Q: What does HSE06 + spin-orbit coupling give for electrons in α-quartz SiO2 [P3221]?
A: The 300 K Seebeck coefficient when doped to 1e+18 carriers per cubic centimeter is -403 μV/K, the 300 K Seebeck coefficient when doped to 1e+19 carriers per cubic centimeter is -212 μV/K and the 300 K Seebeck coefficient when doped to 1e+20 carriers per cubic centimeter is -68 μV/K.

Q: What does r2SCAN with HSE06 band edges give for O on P's site in CaCuP [P63/mmc]?
A: The (0/-1) charge transition level above the VBM is 0.26 eV and the (0/-1) charge transition level below the CBM is 0.16 eV.

Task: estimate the r2SCAN+rVV10 result for BaSr3Sb2O [I4mm].
Answer: u$_{rms}$,∥c(O, 298 K) 0.135 Å and root-mean-square displacement of oxygen perpendicular to the c axis at 298 K 0.089 Å

Task: estimate the DFT (r2SCAN) result for Sc substituting for Y in YIrBi [P31m] (1 in 9).
Answer: lattice parameter a 7.592 Å, c-axis length 3.996 Å, average of the 11 shortest interatomic distances from the doping site 3.097 Å and relative change in mean atomic volume -1.096 %

Task: estimate the r2SCAN+U result for Sr$_{3}$Fe$_{2}$PdO$_{9}$ [P-3m1, No. 164].
Answer: optical reflectivity R at 450 nm 31 %, optical reflectivity R at 550 nm 37 %, optical reflectivity R at 633 nm 27 % and optical reflectivity R at 650 nm 25 %

Q: What does DFT (r2SCAN) give for Na$_{3}$CuF$_{7}$ [Cm, No. 8]?
A: The 3d-projected electron count per Cu site in the occupied bands is 8.7, the centroid of the occupied Cu 3d PDOS (E$_{VBM}$ = 0) is -3.08 eV, the 2p-projected electron count per F site in the occupied bands is 5.6 and the centroid of the occupied F 2p PDOS (E$_{VBM}$ = 0) is -1.84 eV.

Q: What does DFT (r2SCAN) give for BaCuTeF [P4/nmm, No. 129]?
A: The distance to the convex hull is 0.0 meV atom⁻¹, the cohesive energy per atom is 4.41 eV atom⁻¹, the density is 6.27 g/cm^3 and the energy of formation including the spin-orbit interaction is -2.135 eV atom⁻¹.

Q: What does MACE-MPA-0 (machine-learned potential) give for Au2ZnSiTe4 [I-4]?
A: The lowest ω$_{opt}$(Γ) (< 0 if imaginary) is 22.25 cm-1.